Computed values

r²SCAN+rVV10 gives Cd2SbI (space group I-42d) a volume of the conventional unit cell of 593.6 Å³ and a number of formula units Z of 4. r2SCAN meta-GGA predicts that AlIr<sub>3</sub>Y<sub>3</sub> (space group Cmcm) has a volume of the conventional unit cell of 577.6 Å³ and a number of atoms in the cell of 28. r2SCAN meta-GGA gives tantalum dioxyfluoride (space group P3<sub>1</sub>21) a volume of the conventional unit cell of 179.5 Å³, a number of atoms in the cell of 12 and a volume per atom of 14.96 Å³. PET-OMat-S (machine-learned potential) predicts that Fe<sub>6</sub>NiCo (space group Cmmm) has a volume of the conventional unit cell of 183.1 Å³ and a number of formula units Z of 2. r2SCAN meta-GGA gives PtCuO<sub>2</sub> (space group I4<sub>1</sub>22) a volume of the conventional unit cell (Z = 4) of 189.0 Å³. vdW-DF2 predicts that AuLaAsH (space group P3m1) has a volume of the conventional unit cell (4 atoms) of 85.16 Å³. GGA-PBE predicts that PtFeMn<sub>6</sub>N<sub>2</sub> (space group P4/mmm) (remark: doubtful) has a volume of the conventional unit cell of 114.1 Å³, a number of formula units Z of 1 and a volume per atom of 11.41 Å³. MACE-MPA-0 (machine-learned potential) gives Ta2Si (space group P-3m1) a volume of the conventional unit cell (Z = 1) of 50.74 Å³.